Calculated properties

At the r²SCAN level, the (100) facet of Co1 Pd2 Pt1 (P4mm) (top layer a half-occupied layer of PdPt, then CoPd) shows a direction-averaged surface stress (tensile positive) of 0.9 N/m.

At the r²SCAN level, GdY3V4O16 (C222) shows an average phonon frequency of the Gd atoms of 136 cm-1, an average phonon frequency of the Y atoms of 181 cm-1, an average phonon frequency of the V atoms of 431 cm-1 and an average phonon frequency of the O atoms of 431 cm-1.

According to r2SCAN+rVV10, Pa1 Rb3 Sr2 Te6 (C2/m) has an E_f of -1.52 eV/atom.

At the r²SCAN level, Y5BSe4 (I4/m) shows a shear elastic modulus of 52.1 GPa, a Young's modulus E of 128 GPa, a transverse contraction ratio of 0.23, a theoretical density of 5.50 g/cm3, a modulus of hydrostatic compression of 78.4 GPa and a universal anisotropy index A^U of 0.56.

According to r²SCAN, Cr1 Fe2 Ni1 (Cmm2) has an unsigned quadrupole coupling constant (QCC) of Ni of 4.03 MHz and a highest-frequency Ni NQR line of 2.03 MHz.

According to r²SCAN, Ge3 La2 Rh4 Zn1 (P-4m2) (remark: metallic, and in good metals electrons carry most of the heat) has a Pugh's ratio B/G of 3.98, a longitudinal wave velocity of 4.57 km s⁻¹, a v_t of 1.98 km s⁻¹, an average elastic wave velocity v_m of 2.24 km s⁻¹, a Debye temperature of 252 K and a minimum lattice thermal conductivity κ_min of 0.68 W/(m K).

At the r2SCAN + spin-orbit coupling level, valence-band holes in Ba5 O1 Sb2 Se1 (P4/mmm) (remark: The undoped crystal's own electrons and holes change the coefficient by 10 μV/K or more up to 10¹⁸ per cm³ at 900 K, and the second set's often at heavier doping and lower temperature too. Those values hang on the gap, and on giving electrons and holes the same relaxation time. r2SCAN usually makes a gap too narrow) shows a max. power factor/τ (T = 300 K) of 3.6 ×10¹⁰ W/(m K² s), a max. power factor/τ (T = 600 K) of 7.2 ×10¹⁰ W/(m K² s) and a max. power factor/τ (T = 900 K) of 13 ×10¹⁰ W/(m K² s).

According to r²SCAN, Ga2 Te1 Y5 (I4/mcm) has a Curie temperature of 329 K, a molecular-field ordering temperature of 435 K, an asymptotic Curie temperature of 430 K and a total magnon bandwidth W_mag of 578 meV.

According to r2SCAN+rVV10, As3 Ba2 Cd2 (C2/m) has an average phonon frequency of the Ba atoms of 87 cm-1, an average phonon frequency of the Cd atoms of 95 cm-1 and an average phonon frequency of the As atoms of 138 cm-1.

At the HISS level, Al3 Mn1 (Pm-3m) (under 12 GPa) (remark: doubtful) shows a lowest optical phonon frequency at Γ (imaginary shown as negative) of 243.8 cm-1.

According to GW (G₀W₀@r2SCAN), high-temperature clinoenstatite (MgSiO3) has a computed E_g^dir of 8.42 eV, a quasiparticle renormalization factor Z at the VBM of 0.81 and a spectral weight of the quasiparticle peak at the CBM of 0.87. In experiments on MgSiO3 (enstatite, Pbca), the band gap is 8.8 eV (300 K, normal-incidence specular reflectance).

According to r2SCAN+rVV10, Ag6 Cl1 I5 (P3m1) has an Ag 4d electron count per atom (filled states) of 9.9, a normalized first moment of the occupied Ag 4d projected density of states about the VBM of -3.14 eV, an I 5p electron count per atom (filled states) of 5.4, a normalized first moment of the occupied I 5p projected density of states about the VBM of -2.27 eV, a Cl 3p electron count per atom (filled states) of 5.6 and a normalized first moment of the occupied Cl 3p projected density of states about the VBM of -3.28 eV.